## MgZn2Se3 (space group Cc)
the study of doping limits (r2SCAN, against HSE06's band edges) results
E_CBM − E_pin for n-type doping: -0.11 eV
p-type doping limit above the VBM: -0.15 eV

## In2SbP (space group I-42d)
the study of doping limits (r2SCAN+rVV10, against HSE06's band edges) results
E_CBM − E_pin for n-type doping: -0.78 eV
p-type doping limit above the VBM: -0.62 eV

## zinc-blende cadmium telluride (space group F-43m)
the study of doping limits (r2SCAN+rVV10, against HSE06's band edges) results
E_CBM − E_pin for n-type doping: -0.28 eV
p-type doping limit above the VBM: -0.25 eV

## Ag2CdSnSeS3 (space group Cm)
the study of doping limits (r2SCAN+rVV10, against HSE06's band edges) results
E_CBM − E_pin for n-type doping: 0.08 eV
p-type doping limit above the VBM: 0.37 eV

## AgZnGaSe3 (space group Cm)
the study of doping limits (r2SCAN+rVV10, against HSE06's band edges) results
E_CBM − E_pin for n-type doping: 0.356 eV
p-type doping limit above the VBM: -0.09 eV

## Nd2O2S (space group P-3m1)
the study of doping limits (r2SCAN, against HSE06's band edges) results
E_CBM − E_pin for n-type doping: -0.59 eV
p-type doping limit above the VBM: 0.44 eV